- CoNi₂AgN [No. 123]: r²SCAN absorption of a small sphere in water (400 to 700 nm) 17 μm²/μm³, absorption of a small sphere in water (700 to 1350 nm) 6.9 μm²/μm³
- Ni₅Zn₆ [No. 71]: r²SCAN absorption of a small sphere in water (400 to 700 nm) 25 μm²/μm³, absorption of a small sphere in water (700 to 1350 nm) 4.7 μm²/μm³
- SrMg2Ag4Zn [R-3m]: r²SCAN absorption of a small sphere in water (400 to 700 nm) 19 μm²/μm³, absorption of a small sphere in water (700 to 1350 nm) 2.6 μm²/μm³
- ThTiPt₄Al₂ [No. 166]: r²SCAN absorption of a small sphere in water (400 to 700 nm) 17 μm²/μm³, absorption of a small sphere in water (700 to 1350 nm) 4.3 μm²/μm³
- Ca₂Ni₄SnGe₃ [No. 115]: r²SCAN absorption of a small sphere in water (400 to 700 nm) 28 μm²/μm³, absorption of a small sphere in water (700 to 1350 nm) 5.3 μm²/μm³
- Zr9Nb4O3 [P63/mmc]: r²SCAN absorption of a small sphere in water (400 to 700 nm) 13 μm²/μm³, absorption of a small sphere in water (700 to 1350 nm) 4.0 μm²/μm³
- Zr₂Ni₂Pd [No. 127]: r²SCAN absorption of a small sphere in water (400 to 700 nm) 13 μm²/μm³, absorption of a small sphere in water (700 to 1350 nm) 5.4 μm²/μm³
- Pd₄CuAl₃ [No. 123]: r²SCAN absorption of a small sphere in water (400 to 700 nm) 33 μm²/μm³, absorption of a small sphere in water (700 to 1350 nm) 4.0 μm²/μm³